TaFe3 [P63/mmc, #194], compare: mixture by RPBE => RPBE equilibrium volume 13.17 Å³/atom, RPBE enthalpy of formation ΔH_f at 0 K 0.020 eV per atom, largest atomic magnetic moment calculated with the RPBE functional 1.90 Bohr magnetons